DFT results

Crystal & Space group & Theory & Result \\
\hline
PdCoSrO$_6$ & No. 149 & CHGNet 0.3.0 (machine-learned potential) & conventional cell volume (9 atoms) 121.3 Å³ \\
NaSrScCl6 & P-31c & r2SCAN+rVV10 & conventional cell volume 482.6 Å³; number of atoms in the cell 18; volume per atom 26.81 Å³ \\
ZrPbBa$_2$O$_6$ & No. 123 & PBEsol & conventional cell volume (10 atoms) 150.5 Å³; volume per atom 15.05 Å³ \\
β-V2O5 & P21/m & r2SCAN+D4 & conventional cell volume 158.1 Å³; number of atoms in the cell 14; volume per atom 11.29 Å³ \\
LuCs$_3$Br$_6$ & No. 225 & PET-OMAD-S (machine-learned potential) & conventional cell volume (Z = 4) 1743 Å³; volume per atom 43.58 Å³ \\
TiSnPb$_2$O$_6$ & No. 44 & PBEsol & conventional cell volume (Z = 2) 260.8 Å³ \\
MgHfO3 & R32 & PBE0 & conventional cell volume (hexagonal axes, Z = 6) 344.7 Å³; volume per atom 11.49 Å³ \\
B$_6$NP$_5$ & No. 25 & LDA & conventional cell volume (Z = 1) 124.1 Å³ \\
Ru$_2$Ba & No. 191 & PBEsol & conventional cell volume (3 atoms) 74.74 Å³; volume per atom 24.91 Å³ \\
Mn2CoNiAl2Si2 & P-4m2 & PET-OMat-S (machine-learned potential) & conventional cell volume (Z = 1) 89.89 Å³ \\
RuRhCo2 & P3m1 & LDA & conventional cell volume (Z = 1) 47.11 Å³; volume per atom 11.78 Å³ \\
hcp Cd & P63/mmc & PET-MAD-S 1.6 (machine-learned potential) & conventional cell volume (2 atoms) 44.54 Å³ \\
Ge$_5$Sn$_3$ & No. 156 & GFN1-xTB (tight binding) & conventional cell volume 217.7 Å³; number of formula units Z 1 \\
ScTiAu4 & P4/mmm & r²SCAN & conventional cell volume 105.3 Å³; number of formula units Z 1 \\
geikielite (magnesium titanate) & No. 148 & PBE+U & conventional cell volume (hexagonal axes, Z = 6) 322.4 Å³ \\
SnTiS$_4$ & No. 74 & r²SCAN & conventional cell volume (Z = 4) 526.7 Å³ \\
Li$_2$TlSb & No. 225 & r²SCAN & conventional cell volume 348.2 Å³; number of atoms in the cell 16; volume per atom 21.76 Å³ \\
A15 V3Ge & Pm-3n & PET-OMat-S (machine-learned potential) & conventional cell volume (Z = 2) 108.1 Å³ \\
MoWB4 & R3m & GAM & conventional cell volume (hexagonal axes) 159.3 Å³; number of atoms in the cell 18 \\
Ba2Pb2Hf2ZrTiO12 & Fmmm & PBEsol & conventional cell volume 1100 Å³; number of formula units Z 4; volume per atom 13.75 Å³ \\
ZnAgF$_3$ & No. 63 & r²SCAN & conventional cell volume 264.8 Å³; number of formula units Z 4 \\
Ga$_4$In$_3$NAs$_6$ & No. 160 & PET-OMat-S (machine-learned potential) & conventional cell volume (hexagonal axes) 1032 Å³; number of atoms in the cell 42; volume per atom 24.58 Å³ \\
Ir$_4$MnW$_3$ & No. 10 & r²SCAN & conventional cell volume (32 atoms) 467.2 Å³; volume per atom 14.60 Å³ \\
silver chromium disulfide & No. 160 & r²SCAN & conventional cell volume (hexagonal axes) 219.8 Å³; number of formula units Z 3; volume per atom 18.32 Å³ \\
sodium lanthanum titanate & No. 123 & PBE & conventional cell volume (10 atoms) 119.3 Å³; volume per atom 11.93 Å³ \\
Pb2HgSnSe4 & R-3m & r2SCAN+rVV10 & conventional cell volume (hexagonal axes) 645.0 Å³; number of formula units Z 3 \\
ordered W$_{0.625}$Mo$_{0.375}$ & No. 115 & EAM (force field) & conventional cell volume 132.7 Å³; number of atoms in the cell 8 \\
RuY$_3$Ba & No. 194 & r²SCAN & conventional cell volume 338.7 Å³; number of atoms in the cell 10; volume per atom 33.87 Å³ \\
PtCs$_3$H$_5$ & No. 127 & r²SCAN & conventional cell volume 414.0 Å³; number of atoms in the cell 18; volume per atom 23.00 Å³ \\
Cs2KRbAu4Se4 & Imm2 & r²SCAN & conventional cell volume 828.5 Å³; number of formula units Z 2 \\
mercury tungstate & No. 88 & HSE06 & conventional cell volume (24 atoms) 318.0 Å³ \\
ZrHf$_3$C$_4$ & No. 47 & LDA & conventional cell volume 96.84 Å³; number of formula units Z 1 \\